First-principles data

Hf2Pt2GaBi (I-42d)
functional: DFT (r2SCAN)
cell volume (Z = 4): 505.0 Å³

kyawthuite (bismuth antimonate)
functional: revPBE+D3
volume of the unit cell (24 atoms): 314.6 Å³

hexagonal intermetallic FeCo₃Ni₃ (P6₃/m)
functional: DFT (r2SCAN)
unit cell volume: 149.9 Å³
number of atoms in the cell: 14

Bi2SiO5 (Cmc21)
functional: DFT (r2SCAN)
unit cell volume: 446.7 Å³
number of atoms in the cell: 32